La3P2S in P-3m1 by r2SCAN+rVV10 -> B0 80 GPa
tetragonal MgRbCsSe2 in I-4m2 by PET-OMAD-S (machine-learned potential) -> softest optical mode frequency at q = 0 (negative if unstable) -66.44 cm-1
hexagonal IrMg3 in P6_3/mmc by r2SCAN -> perceptual lightness L* 81, redness (a*) -3, color parameter b* 1, CIELAB chroma C* 3
orthorhombic Pt10YLa in Pmmm by r2SCAN -> n(La 5d) per atom summed over filled states 2.0, lanthanum 5d band centre (filled states only, Fermi level at zero) -3.40 eV, n(La 4f) per atom summed over filled states 0.2, lanthanum 4f band centre (filled states only, Fermi level at zero) -2.22 eV, n(Y 4d) per atom summed over filled states 1.8, yttrium 4d band centre (filled states only, Fermi level at zero) -3.30 eV